{"formula": "CsPb2F6", "sg": "Fm-3m", "xc": "r2SCAN meta-GGA", "cell volume V [Å³]": 803.2, "number of formula units Z": 4, "volume per atom [Å³]": 22.31}
{"formula": "KCuZrS3", "sg": "Cmcm, no. 63", "xc": "r2SCAN meta-GGA", "volume of the conventional unit cell (24 atoms) [Å³]": 519.1, "volume per atom [Å³]": 21.63}
{"formula": "InAlO3", "sg": "C2/m, no. 12", "xc": "MACE-MPA-0 (machine-learned potential)", "unit cell volume (20 atoms) [Å³]": 243.7}
{"formula": "TaGe", "sg": "Fm-3m, no. 225", "xc": "r2SCAN-L", "unit cell volume [Å³]": 144.5, "number of atoms in the cell": 8, "volume per atom [Å³]": 18.07}
{"formula": "Ba4Po3Te", "sg": "Pm-3m, no. 221", "xc": "r2SCAN meta-GGA", "cell volume V (8 atoms) [Å³]": 368.8}
{"formula": "InGaAl2O6", "sg": "Cm, no. 8", "xc": "PET-OMat-S (machine-learned potential)", "unit cell volume [Å³]": 223.1, "number of formula units Z": 2}
{"formula": "K2NaLuF6", "sg": "I4/m, no. 87", "xc": "SG4", "unit-cell volume (Z = 2) [Å³]": 329.0, "volume per atom [Å³]": 16.45}
{"formula": "Y2Au2Te", "sg": "Amm2", "xc": "MACE-MPA-0 (machine-learned potential)", "unit-cell volume (10 atoms) [Å³]": 270.1}
{"formula": "Tl3MnFeSe4", "sg": "C2, no. 5", "xc": "r2SCAN meta-GGA", "unit cell volume [Å³]": 510.7, "number of formula units Z": 2}
{"formula": "AgCuAl", "sg": "Imma, no. 74", "xc": "r2SCAN meta-GGA", "cell volume (Z = 4) [Å³]": 174.2}
{"formula": "LaNiZnSi", "sg": "Cmmm", "xc": "GGA-PBE", "unit cell volume [Å³]": 305.5, "number of formula units Z": 4}
{"formula": "Ni11Ge3S2", "sg": "I4/mmm, no. 139", "xc": "r2SCAN+rVV10", "conventional cell volume (32 atoms) [Å³]": 388.8}
{"formula": "CoIn", "sg": "P6/mmm, no. 191", "xc": "r2SCAN meta-GGA", "unit cell volume (Z = 3) [Å³]": 106.2}
{"formula": "Zr8Co4SnSb3", "sg": "Cm, no. 8", "xc": "r2SCAN meta-GGA", "cell volume V [Å³]": 634.7, "number of formula units Z": 2}
{"formula": "orthorhombic perovskite samarium scandate", "xc": "PBE0", "unit-cell volume [Å³]": 252.8, "number of formula units Z": 4}
{"formula": "BaMn2OSe2", "sg": "P4/mmm, no. 123", "xc": "r2SCAN meta-GGA", "cell volume V [Å³]": 125.1, "number of formula units Z": 1, "volume per atom [Å³]": 20.85}